We ran r2SCAN on hexagonal BNi4Tm (#191) and found that its D(EF) is 0.38 per eV per atom.
We ran r2SCAN on orthorhombic In6Pd5Rh (#65) and found that its D(EF) is 0.36 per eV per atom.
When orthorhombic AuCa4InN2 (#38) is calculated with r2SCAN, the D(EF) is 0.22 per eV per atom.
We ran r2SCAN on cubic Ba2O6ReYb (#225) and found that its D(EF) is 0.52 per eV per atom.
When tetragonal La12Sn3Zn (#123) is calculated with r2SCAN, the D(EF) is 1.29 per eV per atom.
We ran r2SCAN on Y2Ag2Al3 (C2/m) and found that its D(EF) is 0.38 per eV per atom.
We ran r2SCAN on Ca2Au3Al5 (Cmc21) and found that its D(EF) is 0.35 per eV per atom.
When rhombohedral PtRu2Y4 (#166) is calculated with r2SCAN, the D(EF) is 0.46 per eV per atom.
When hexagonal BaIn2Sn3 (#191) is calculated with r2SCAN, the D(EF) is 0.50 per eV per atom.
When Ba2ZnAl4Ge3 (P-4m2) is calculated with r2SCAN, the D(EF) is 0.25 per eV per atom.
When orthorhombic TiW (#65) is calculated with r2SCAN, the D(EF) is 1.05 per eV per atom.
We ran r2SCAN on orthorhombic CuIrTi (#63) and found that its D(EF) is 0.74 per eV per atom.
When orthorhombic CaGa6Mg (#25) is calculated with r2SCAN, the D(EF) is 0.31 per eV per atom.
When monoclinic Cu3S2Te (#12) is calculated with r2SCAN, the D(EF) is 0.53 per eV per atom.
When orthorhombic AgIn3La2 (#25) is calculated with r2SCAN, the D(EF) is 0.57 per eV per atom.
We ran r2SCAN on Ca3Ni4Ga2 (C2/m) and found that its D(EF) is 0.54 per eV per atom.
We ran r2SCAN on La2Au3ZnSn4 (P-4m2) and found that its D(EF) is 0.28 per eV per atom.
We ran r2SCAN+rVV10 on tetragonal CMnSr (#129) and found that its D(EF) is 0.24 per eV per atom.
We ran r2SCAN+rVV10 on triclinic Ag2Br8KRu (#2) and found that its D(EF) is 0.48 per eV per atom.
We ran r2SCAN on orthorhombic Pd2Pt3Ti (#65) and found that its D(EF) is 0.65 per eV per atom.
We ran r2SCAN on monoclinic La2N3V2 (#12) and found that its D(EF) is 0.49 per eV per atom.
When trigonal AgGa3Sc2 (#156) is calculated with r2SCAN, the D(EF) is 0.22 per eV per atom.
We ran r2SCAN on orthorhombic Al9Pd2Sr3 (#71) and found that its D(EF) is 0.38 per eV per atom.
We ran r2SCAN on monoclinic Ir2Ni3Rh4 (#12) and found that its D(EF) is 1.19 per eV per atom.